compound; space group; system; experiment; theory; remark; result
Ag2MgZn6; Immm, #71; -; -; r2SCAN meta-GGA; -; "C_abs/V of a small sphere in water (400–700 nm) 9.8 μm²/μm³; C_abs/V of a small sphere in water (700–1350 nm) 2.6 μm²/μm³"
As4MoTi; Cm, #8; -; -; r2SCAN meta-GGA; -; "modulus of the molybdenum nuclear quadrupole coupling e²Qq/h 3.41 MHz; highest pure quadrupole resonance frequency of molybdenum 0.917 MHz"
IrO6Sr2Ti; C2/m, #12; -; -; r2SCAN meta-GGA; -; formation energy per atom -2.66 eV atom⁻¹
SrO (strontium oxide); P63/mmc, #194; -; SrO (Fm-3m): band gap = 5.8 eV; M06-SX; -; calculated energy gap 3.81 eV
BaIn6Ni4; I-42m, #121; -; -; r2SCAN meta-GGA; -; "average Bader charge of Ba 1.07 e; average Bader charge of Ni -0.50 e; average Bader charge of In 0.15 e"
O6Sc2Sr3; I4/mmm, #139; conduction electrons; -; r2SCAN + SOC; -; "Seebeck coefficient α for a doping density of 1e+18/cm³ at 300 K -564 μV/K; Seebeck coefficient α for a doping density of 1e+19/cm³ at 300 K -366 μV/K; Seebeck coefficient α for a doping density of 1e+20/cm³ at 300 K -169 μV/K; Seebeck coefficient α for a doping density of 1e+21/cm³ at 300 K -27 μV/K"
CuPdSn2Y; I-4m2, #119; -; -; r2SCAN meta-GGA; -; "EFG V_zz (Sn) 8.56 ×10²¹ V/m²; EFG asymmetry parameter η at the Sn site 0.27"
YI3 (yttrium iodide); R-3, #148; nanosheet, thickness 1 layer; -; HSE06+D3; -; cleavage energy 0.11 J/m2
Ag4Au5Mg; P4/mmm, #123; -; -; r2SCAN meta-GGA; -; density of states at the Fermi level with spin-orbit coupling 0.27 per eV per atom
tetragonal NbAs (001) on top of cubic TaC (100); -; -; -; r2SCAN+rVV10; -; "smallest cross-interface atomic separation 2.24 Å; CPD 0.887 eV"
O8Pb2Ti3; C2/m, #12; -; -; r2SCAN + SOC; -; "largest principal value of the undoped σ/τ tensor at 900 K 0.00011 ×10¹⁸ per Ω m s; undoped σ/τ along the second-best conducting axis at 900 K 5.3e-05 ×10¹⁸ per Ω m s; electrical conductivity divided by relaxation time (undoped, third-best conducting axis, 900 K) 4.4e-05 ×10¹⁸ per Ω m s"
Nb3WMo; C2/m; -; -; r2SCAN meta-GGA; -; calculated energy gap 0.00 eV
BaIn4O9Sr2; R32, #155; -; -; SevenNet-l3i5 (machine-learned potential); -; average volume per atom 15.5 Å³ per atom
a-In29.8Zn12.8O57.4; -; -; -; r2SCAN meta-GGA; a learned potential made the glass; ε_s 15.734
Pt2Si (diplatinum silicide); P-62m, #189; -; -; r2SCAN meta-GGA; -; "plasma frequency anisotropy ω_p,mid/ω_p,max along the principal axes 0.81; solar absorptivity of a planar surface 47 %; visible light transmittance of a film 10 nm thick 15 %; plasmonic quality factor −ε_1/ε_2 at 633 nm 0.00; optical reflectance for 633 nm light 55 %; reflectance contrast between polarisations at 633 nm 1 points"
Sr3LaTa2Fe2O12; P1; spins alternating (001) planes; -; r2SCAN meta-GGA; -; magnetic moment per atom 0.00 μ_B/atom
MgSe2Zn; P3m1, #156; conduction electrons; -; r2SCAN + SOC; -; "Seebeck coefficient α for a doping density of 1e+18/cm³ at 300 K -247 μV/K; Seebeck coefficient α for a doping density of 1e+19/cm³ at 300 K -89 μV/K; Seebeck coefficient α for a doping density of 1e+20/cm³ at 300 K -27 μV/K"
YPd4Al3; R-3m; -; -; r2SCAN meta-GGA; -; "spectral width of the hyperbolic regime 0.00 eV; average interband dielectric loss factor ε″ over the 800–2500 nm band 43"
Sc4RuIr3; I4/mmm; -; -; r2SCAN meta-GGA; -; "EFG V_zz (Sc) 0.28 ×10²¹ V/m²; EFG asymmetry parameter η at the Sc site 0.84; modulus of the scandium nuclear quadrupole coupling e²Qq/h 1.49 MHz; highest pure quadrupole resonance frequency of scandium 0.294 MHz; EFG V_zz (Ru) 0.65 ×10²¹ V/m²; EFG asymmetry parameter η at the Ru site 0.00"
AgF6FeZn; P-31c, #163; -; -; r2SCAN+U and HSE06; -; "electronic part of the relative permittivity (ε_el) 2.44; ionic dielectric constant ε_ion 4.32; index of refraction (n) 1.56; optical birefringence 0.045; below-bandgap Fresnel reflectance 0.048; clamped-ion polarisability 9.58 Å³ per formula unit"
Ca4MgAu5; P4/mmm; -; -; r2SCAN meta-GGA; -; "Mg–Au nearest-neighbor distance 2.90 Å; Ca–Au nearest-neighbor distance 3.10 Å"
SnGe3P4; Pm; -; -; r2SCAN+D3(BJ); -; "density 4.181 g/cm³; ⟨d_NN⟩ 2.363 Å"
MgSb3; Pmm2, #25; -; -; r2SCAN+rVV10; -; "5s-projected electron count per Sb site in the occupied bands 1.8; centre of gravity of the occupied Sb 5s states with respect to the Fermi energy -9.12 eV; 5p-projected electron count per Sb site in the occupied bands 3.6; centre of gravity of the occupied Sb 5p states with respect to the Fermi energy -2.73 eV"
Ba2H3In3Si3Sr; R3, #146; -; -; MACE-MPA-0 (machine-learned potential); -; lowest q = 0 optical phonon frequency ν_opt (minus sign if imaginary) 59.03 cm^-1